{"compound": "Ti5MnRu4", "space_group": "P4/mmm, tetragonal", "method": "r2SCAN meta-GGA", "crystal density [g/cm³]": 8.14}
{"compound": "SrAg3In9", "space_group": "C2/m, monoclinic", "method": "r2SCAN meta-GGA", "absorption cross section per unit volume of a small sphere in water from 400 to 700 nm [μm²/μm³]": 7.6, "absorption cross section per unit volume of a small sphere in water from 700 to 1350 nm [μm²/μm³]": 2.0}
{"compound": "Mo2NiRh", "space_group": "Pmmn, orthorhombic", "method": "r2SCAN meta-GGA", "worst-axis resistivity scaling figure of merit ρ0 × λ [×10⁻¹⁶ Ω m²]": 12.0}
{"compound": "stibnite Sb2S3", "space_group": "Pnma, orthorhombic", "system": "evaluated at temperature T = 300 K", "method": "r2SCAN+rVV10", "median vg (heat carriers, highest-κ direction) [km s⁻¹]": 1.7, "median lifetime of heat-carrying phonons along the direction of highest thermal conductivity [ps]": 5.4}
{"compound": "Bi3In5S12", "space_group": "C2/m", "method": "r2SCAN meta-GGA", "F_vib(50 K) [meV atom⁻¹]": 31, "F_vib(100 K) [meV atom⁻¹]": 26, "F_vib(200 K) [meV atom⁻¹]": 6, "F_vib(298 K) [meV atom⁻¹]": -26, "F_vib(600 K) [meV atom⁻¹]": -164, "F_vib(1000 K) [meV atom⁻¹]": -408}
{"compound": "Zr2TaNbGe2", "space_group": "Immm, orthorhombic", "method": "r2SCAN meta-GGA", "number of electrons in occupied 4s states per Ge atom": 1.3, "centroid of the occupied Ge 4s PDOS (EF = 0) [eV]": -9.14, "number of electrons in occupied 4p states per Ge atom": 3.1, "centroid of the occupied Ge 4p PDOS (EF = 0) [eV]": -3.01}
{"compound": "olivine-type Ca2SiSe4", "system": "P_Si", "method": "r2SCAN+rVV10 with HSE06 band edges", "zero-phonon line energy E_ZPL for capture of a hole by the defect with charge 0 [eV]": 1.96, "Franck-Condon shift dFC for capture of a hole by a center of charge 0 [eV]": 0.59, "average phonon energy for hole capture in charge state 0 [meV]": 24, "lower bound on the HR factor for hole capture at charge 0": 24.4, "classical hole capture barrier from the configuration coordinate diagram (initial charge 0) [eV]": 0.80, "free-to-bound emission peak (radiative hole capture, initial q = 0) [eV]": 1.37}
{"compound": "SrLaKSSe2", "space_group": "Cmcm, orthorhombic", "method": "r2SCAN+D3(BJ)-ATM", "V/N [A^3/atom]": 60.7}
{"compound": "Sb2TeS2", "space_group": "R-3m, rhombohedral", "method": "r2SCAN+rVV10 shifted to the HSE06 gap", "no(589 nm)": 6.63, "RI at 589 nm (along c)": 5.22}
{"compound": "α-quartz GeO2", "system": "N hopping between interstitial positions, q = -1", "method": "RPA+ on HSE06's orbitals", "remark": "this method missed its lab check", "migration energy Em for 3D transport [eV]": 1.77}
{"compound": "MgCo", "space_group": "Fd-3m", "system": "(111) surface", "method": "r2SCAN meta-GGA", "work function φ [eV]": 3.40}
{"compound": "WRuPt4", "space_group": "C2/m, monoclinic", "method": "r2SCAN meta-GGA", "Drude plasma frequency [eV]": 4.28, "√⟨v_F²⟩ [×10⁵ m/s]": 3.54, "product of electrical resistivity ρ and carrier mean free path λ [×10⁻¹⁶ Ω m²]": 10.4, "minimum plasma energy ħω_p [eV]": 3.93, "maximum plasma frequency [eV]": 4.50, "product of resistivity and electron mean free path along the most favourable axis [×10⁻¹⁶ Ω m²]": 9.63}